Q: What does hybrid DFT (HSE06) give for TmP5 [P21/m]?
A: The relaxation-time-normalized electrical conductivity of the undoped crystal along its most conductive axis at 600 K is 0.0070 ×10¹⁸ per Ω m s, the relaxation-time-normalized electrical conductivity of the undoped crystal along its most conductive axis at 900 K is 0.12 ×10¹⁸ per Ω m s, the undoped conductivity-to-relaxation-time ratio in the second most conductive principal direction at 600 K is 0.0046 ×10¹⁸ per Ω m s, the undoped conductivity-to-relaxation-time ratio in the second most conductive principal direction at 900 K is 0.074 ×10¹⁸ per Ω m s, the undoped σ/τ along the least conducting axis at 600 K is 0.0040 ×10¹⁸ per Ω m s and the undoped σ/τ along the least conducting axis at 900 K is 0.069 ×10¹⁸ per Ω m s.

Task: estimate the r²SCAN + SOC result for PtSeS [P3m1] (remark: The undoped crystal's own electrons and holes change the coefficient by 10 μV/K or more up to 10¹⁸ per cm³ at 300 K, up to 10¹⁹ at 600 K and up to 10²⁰ at 900 K, and the second set's often at heavier doping and lower temperature too. Those values, of which some even have their sign reversed, hang on the gap, and on giving electrons and holes the same relaxation time. r2SCAN usually makes a gap too narrow. HSE06 gives these bands a gap of 0.58 eV).
Answer: undoped electrical conductivity over relaxation time along the a axis at 300 K 0.014 ×10¹⁸ per Ω m s, undoped electrical conductivity over relaxation time along the a axis at 600 K 0.69 ×10¹⁸ per Ω m s, undoped electrical conductivity over relaxation time along the a axis at 900 K 3.7 ×10¹⁸ per Ω m s, intrinsic σ/τ along c at 300 K 0.023 ×10¹⁸ per Ω m s, intrinsic σ/τ along c at 600 K 0.92 ×10¹⁸ per Ω m s and intrinsic σ/τ along c at 900 K 4.2 ×10¹⁸ per Ω m s

Task: estimate the r²SCAN + SOC result for GaHg2CuSe4 [I-42m] (remark: The undoped crystal's own electrons and holes change the coefficient by 10 μV/K or more up to 10¹⁹ per cm³ at 300 K, up to 10²⁰ at 600 K and up to 10²⁰ at 900 K, and the second set's often at heavier doping and lower temperature too. Those values, of which some even have their sign reversed, hang on the gap, and on giving electrons and holes the same relaxation time. r2SCAN can close a real gap).
Answer: undoped electrical conductivity over relaxation time along the a axis at 300 K 0.76 ×10¹⁸ per Ω m s, undoped electrical conductivity over relaxation time along the a axis at 600 K 2.0 ×10¹⁸ per Ω m s, undoped electrical conductivity over relaxation time along the a axis at 900 K 3.7 ×10¹⁸ per Ω m s, intrinsic σ/τ along c at 300 K 0.48 ×10¹⁸ per Ω m s, intrinsic σ/τ along c at 600 K 1.5 ×10¹⁸ per Ω m s and intrinsic σ/τ along c at 900 K 3.0 ×10¹⁸ per Ω m s

Task: estimate the r²SCAN + SOC result for Cu2Mg2Ca3As4 [P-3m1] (remark: The undoped crystal's own electrons and holes change the coefficient by 10 μV/K or more up to 10¹⁸ per cm³ at 600 K and up to 10¹⁹ at 900 K, and the second set's often at heavier doping and lower temperature too. Those values hang on the gap, and on giving electrons and holes the same relaxation time. r2SCAN usually makes a gap too narrow. HSE06 gives these bands a gap of 0.87 eV).
Answer: undoped electrical conductivity over relaxation time along the a axis at 300 K 0.00016 ×10¹⁸ per Ω m s, undoped electrical conductivity over relaxation time along the a axis at 600 K 0.074 ×10¹⁸ per Ω m s, undoped electrical conductivity over relaxation time along the a axis at 900 K 0.73 ×10¹⁸ per Ω m s, intrinsic σ/τ along c at 300 K 9.2e-06 ×10¹⁸ per Ω m s, intrinsic σ/τ along c at 600 K 0.0038 ×10¹⁸ per Ω m s and intrinsic σ/τ along c at 900 K 0.036 ×10¹⁸ per Ω m s

Q: What does HSE06 + SOC give for Pb2Mg2Ba [P4/nmm]?
A: The undoped electrical conductivity over relaxation time along the a axis at 300 K is 370 ×10¹⁸ per Ω m s, the undoped electrical conductivity over relaxation time along the a axis at 600 K is 350 ×10¹⁸ per Ω m s, the undoped electrical conductivity over relaxation time along the a axis at 900 K is 340 ×10¹⁸ per Ω m s, the intrinsic σ/τ along c at 600 K is 11 ×10¹⁸ per Ω m s and the intrinsic σ/τ along c at 900 K is 12 ×10¹⁸ per Ω m s.

Task: estimate the HSE06 + SOC result for Nb2PdS6 [C2/m].
Answer: undoped σ/τ along the least conducting axis at 300 K 0.20 ×10¹⁸ per Ω m s, undoped σ/τ along the least conducting axis at 600 K 0.37 ×10¹⁸ per Ω m s and undoped σ/τ along the least conducting axis at 900 K 0.53 ×10¹⁸ per Ω m s

Task: estimate the r²SCAN + SOC result for SnTi3O7 [P21/m].
Answer: undoped electrical conductivity over relaxation time at 900 K 0.00042 ×10¹⁸ per Ω m s

Q: What does HSE06 + SOC give for BaPtAs [P213]?
A: The undoped electrical conductivity over relaxation time at 300 K is 40 ×10¹⁸ per Ω m s, the undoped electrical conductivity over relaxation time at 600 K is 44 ×10¹⁸ per Ω m s and the undoped electrical conductivity over relaxation time at 900 K is 49 ×10¹⁸ per Ω m s.

Task: estimate the r²SCAN + SOC result for 3R-calcium digermanide (remark: The undoped crystal's own electrons and holes change the coefficient by 10 μV/K or more up to 10²⁰ per cm³ at 300 K, up to 10²⁰ at 600 K and up to 10²⁰ at 900 K, and the second set's often at heavier doping and lower temperature too. Those values, of which some even have their sign reversed, hang on the overlap, and on giving electrons and holes the same relaxation time. r2SCAN can close a real gap).
Answer: undoped electrical conductivity over relaxation time along the a axis at 300 K 54 ×10¹⁸ per Ω m s, undoped electrical conductivity over relaxation time along the a axis at 600 K 54 ×10¹⁸ per Ω m s, undoped electrical conductivity over relaxation time along the a axis at 900 K 56 ×10¹⁸ per Ω m s, intrinsic σ/τ along c at 300 K 110 ×10¹⁸ per Ω m s, intrinsic σ/τ along c at 600 K 110 ×10¹⁸ per Ω m s and intrinsic σ/τ along c at 900 K 110 ×10¹⁸ per Ω m s

Q: What does r²SCAN + SOC give for Cu2HgSiTe3Se [Cm] (remark: The undoped crystal's own electrons and holes change the coefficient by 10 μV/K or more up to 10¹⁸ per cm³ at 300 K, up to 10¹⁹ at 600 K and up to 10²⁰ at 900 K, and the second set's often at heavier doping and lower temperature too. Those values, of which some even have their sign reversed, hang on the gap, and on giving electrons and holes the same relaxation time. r2SCAN usually makes a gap too narrow. HSE06 gives these bands a gap of 0.59 eV)?
A: The undoped σ/τ along the least conducting axis at 300 K is 0.13 ×10¹⁸ per Ω m s, the undoped σ/τ along the least conducting axis at 600 K is 0.74 ×10¹⁸ per Ω m s and the undoped σ/τ along the least conducting axis at 900 K is 1.8 ×10¹⁸ per Ω m s.

Task: estimate the r²SCAN + SOC result for NbKS2 [P63/mmc] (remark: The undoped crystal's own electrons and holes change the coefficient by 10 μV/K or more up to 10¹⁸ per cm³ at 900 K, and the second set's often at heavier doping and lower temperature too. Those values hang on the gap, and on giving electrons and holes the same relaxation time. r2SCAN usually makes a gap too narrow. HSE06 gives these bands a gap of 1.29 eV).
Answer: undoped electrical conductivity over relaxation time along the a axis at 600 K 0.00069 ×10¹⁸ per Ω m s, undoped electrical conductivity over relaxation time along the a axis at 900 K 0.030 ×10¹⁸ per Ω m s and intrinsic σ/τ along c at 600 K 0.00090 ×10¹⁸ per Ω m s

Task: estimate the hybrid DFT (HSE06) result for rock-salt erbium monoarsenide.
Answer: undoped electrical conductivity over relaxation time at 300 K 77 ×10¹⁸ per Ω m s, undoped electrical conductivity over relaxation time at 600 K 79 ×10¹⁸ per Ω m s and undoped electrical conductivity over relaxation time at 900 K 81 ×10¹⁸ per Ω m s

Task: estimate the r²SCAN + SOC result for Ge2SeS [P21/m] (remark: The undoped crystal's own electrons and holes change the coefficient by 10 μV/K or more up to 10¹⁸ per cm³ at 900 K, and the second set's often at heavier doping and lower temperature too. Those values hang on the gap, and on giving electrons and holes the same relaxation time. r2SCAN usually makes a gap too narrow. HSE06 gives these bands a gap of 1.52 eV).
Answer: undoped electrical conductivity over relaxation time at 600 K 9.8e-05 ×10¹⁸ per Ω m s and undoped electrical conductivity over relaxation time at 900 K 0.0099 ×10¹⁸ per Ω m s

Task: estimate the r²SCAN + SOC result for TiLaGe3 [P63/mmc] (remark: The undoped crystal's own electrons and holes change the coefficient by 10 μV/K or more up to 10²¹ per cm³ at 300 K, up to 10²¹ at 600 K and up to 10²¹ at 900 K, and the second set's often at heavier doping and lower temperature too. Those values, of which some even have their sign reversed, hang on the overlap, and on giving electrons and holes the same relaxation time. HSE06 gives these bands no gap).
Answer: undoped electrical conductivity over relaxation time at 300 K 140 ×10¹⁸ per Ω m s, undoped electrical conductivity over relaxation time at 600 K 150 ×10¹⁸ per Ω m s and undoped electrical conductivity over relaxation time at 900 K 150 ×10¹⁸ per Ω m s

Q: What does r²SCAN + SOC give for Hf3Pd4As4 [Pm] (remark: The undoped crystal's own electrons and holes change the coefficient by 10 μV/K or more up to 10²⁰ per cm³ at 300 K, up to 10²⁰ at 600 K and up to 10²¹ at 900 K, and the second set's often at heavier doping and lower temperature too. Those values, of which some even have their sign reversed, hang on the overlap, and on giving electrons and holes the same relaxation time. r2SCAN can close a real gap. HSE06 gives these bands no gap)?
A: The relaxation-time-normalized electrical conductivity of the undoped crystal along its most conductive axis at 300 K is 22 ×10¹⁸ per Ω m s, the relaxation-time-normalized electrical conductivity of the undoped crystal along its most conductive axis at 600 K is 25 ×10¹⁸ per Ω m s, the relaxation-time-normalized electrical conductivity of the undoped crystal along its most conductive axis at 900 K is 30 ×10¹⁸ per Ω m s, the undoped conductivity-to-relaxation-time ratio in the second most conductive principal direction at 300 K is 16 ×10¹⁸ per Ω m s, the undoped conductivity-to-relaxation-time ratio in the second most conductive principal direction at 600 K is 19 ×10¹⁸ per Ω m s and the undoped conductivity-to-relaxation-time ratio in the second most conductive principal direction at 900 K is 21 ×10¹⁸ per Ω m s.

Task: estimate the r²SCAN + SOC result for monoclinic indium(II) selenide.
Answer: undoped electrical conductivity over relaxation time at 600 K 2.8e-05 ×10¹⁸ per Ω m s and undoped electrical conductivity over relaxation time at 900 K 0.0036 ×10¹⁸ per Ω m s